Simulation summary

Calculations on BaRhPF [No. 129] with DFT-r2SCAN yield a V_zz(Ba) of -8.09 ×10²¹ V/m², a (V_xx − V_yy)/V_zz at the Ba site of 0.00, a Ba quadrupolar coupling constant C_Q (absolute value) of 46.2 MHz, a highest Ba NQR frequency of 23.1 MHz, a V_zz(Rh) of 0.47 ×10²¹ V/m² and a (V_xx − V_yy)/V_zz at the Rh site of 0.00. With r2SCAN+rVV10, we obtain for La2YAs2 [No. 127] a V_zz(As) of -0.76 ×10²¹ V/m², a (V_xx − V_yy)/V_zz at the As site of 0.94, an As quadrupolar coupling constant C_Q (absolute value) of 5.75 MHz and a highest As NQR frequency of 3.27 MHz. With DFT-r2SCAN, we obtain for Ca2Pt4SnGe3 [P-4m2] a V_zz(Ca) of 0.95 ×10²¹ V/m², a (V_xx − V_yy)/V_zz at the Ca site of 0.21, a Ca quadrupolar coupling constant C_Q (absolute value) of 0.936 MHz, a highest Ca NQR frequency of 0.200 MHz, a V_zz(Sn) of -14.3 ×10²¹ V/m² and a (V_xx − V_yy)/V_zz at the Sn site of 0.00. With r2SCAN+rVV10, we obtain for SrThP2 [No. 166] a V_zz(Sr) of -1.85 ×10²¹ V/m², a (V_xx − V_yy)/V_zz at the Sr site of 0.00, a Sr quadrupolar coupling constant C_Q (absolute value) of 13.6 MHz, a highest Sr NQR frequency of 2.27 MHz, a V_zz(Th) of 8.60 ×10²¹ V/m² and a (V_xx − V_yy)/V_zz at the Th site of 0.00. Calculations on CaCo2BP [I4mm] with DFT-r2SCAN yield a V_zz(P) of -0.02 ×10²¹ V/m². With DFT-r2SCAN, we obtain for BaSrPdSi3 [No. 69] a V_zz(Ba) of -8.91 ×10²¹ V/m², a (V_xx − V_yy)/V_zz at the Ba site of 0.08, a Ba quadrupolar coupling constant C_Q (absolute value) of 50.8 MHz, a highest Ba NQR frequency of 25.4 MHz, a V_zz(Sr) of -3.19 ×10²¹ V/m² and a (V_xx − V_yy)/V_zz at the Sr site of 0.02. Calculations on Sc2Ru5InSi2 [No. 127] with DFT-r2SCAN yield a V_zz(Sc) of -2.35 ×10²¹ V/m², a (V_xx − V_yy)/V_zz at the Sc site of 0.53, a Sc quadrupolar coupling constant C_Q (absolute value) of 12.5 MHz, a highest Sc NQR frequency of 2.61 MHz, a V_zz(In) of 5.05 ×10²¹ V/m² and a (V_xx − V_yy)/V_zz at the In site of 0.00. Calculations on CaYRhGe2 [No. 12] with DFT-r2SCAN yield a V_zz(Rh) of -5.37 ×10²¹ V/m² and a (V_xx − V_yy)/V_zz at the Rh site of 0.99. With DFT-r2SCAN, we obtain for Y2Mg2Cu15 [No. 166] a V_zz(Y) of 1.63 ×10²¹ V/m², a (V_xx − V_yy)/V_zz at the Y site of 0.00, a V_zz(Mg) of 1.30 ×10²¹ V/m², a (V_xx − V_yy)/V_zz at the Mg site of 0.00, a Mg quadrupolar coupling constant C_Q (absolute value) of 6.25 MHz and a highest Mg NQR frequency of 1.88 MHz. Calculations on RaZn2P2 [No. 139] with DFT-r2SCAN yield a V_zz(P) of -0.79 ×10²¹ V/m² and a (V_xx − V_yy)/V_zz at the P site of 0.00. Calculations on tavorite-type lithium nickel fluorosulfate with r2SCAN+U yield a V_zz(Li) of -0.135 ×10²¹ V/m², a (V_xx − V_yy)/V_zz at the Li site of 0.75, a Li quadrupolar coupling constant C_Q (absolute value) of 0.131 MHz, a highest Li NQR frequency of 0.071 MHz, a V_zz(S) of -0.97 ×10²¹ V/m² and a (V_xx − V_yy)/V_zz at the S site of 0.40. With DFT-r2SCAN, we obtain for Ca3YRhO6 [No. 167] a V_zz(Ca) of -1.23 ×10²¹ V/m², a (V_xx − V_yy)/V_zz at the Ca site of 0.88, a Ca quadrupolar coupling constant C_Q (absolute value) of 1.22 MHz, a highest Ca NQR frequency of 0.239 MHz, a V_zz(Y) of -15.6 ×10²¹ V/m² and a (V_xx − V_yy)/V_zz at the Y site of 0.00. Calculations on ZrAuZn [No. 71] with DFT-r2SCAN yield a V_zz(Zn) of 6.33 ×10²¹ V/m² and a (V_xx − V_yy)/V_zz at the Zn site of 0.16. Calculations on MgPd14Bi [No. 123] with DFT-r2SCAN yield a V_zz(Mg) of -0.35 ×10²¹ V/m², a (V_xx − V_yy)/V_zz at the Mg site of 0.00, a Mg quadrupolar coupling constant C_Q (absolute value) of 1.69 MHz, a highest Mg NQR frequency of 0.507 MHz, a V_zz(Bi) of -5.64 ×10²¹ V/m² and a (V_xx − V_yy)/V_zz at the Bi site of 0.00. Calculations on Sc4PbC2Bi [P-6m2] with DFT-r2SCAN yield a V_zz(Pb) of -88.2 ×10²¹ V/m², a (V_xx − V_yy)/V_zz at the Pb site of 0.00, a V_zz(C) of 0.52 ×10²¹ V/m², a (V_xx − V_yy)/V_zz at the C site of 0.00, a V_zz(Bi) of -79.6 ×10²¹ V/m² and a (V_xx − V_yy)/V_zz at the Bi site of 0.00. Calculations on Rb2NaInSb2 [No. 72] with r2SCAN+rVV10 yield a V_zz(Sb) of -23.1 ×10²¹ V/m², a (V_xx − V_yy)/V_zz at the Sb site of 0.02, a Sb quadrupolar coupling constant C_Q (absolute value) of 304 MHz and a highest Sb NQR frequency of 91.2 MHz.